Formula; Symmetry; Case; Theory; Remark; Calculated band gap [eV]
GdTmAg2Te4; Cmm2; -; HSE06; 4f levels left out; 1.39
ScCo2AlGa; Cmmm; superlattice with 1/1 periodicity; TASK; -; 0.00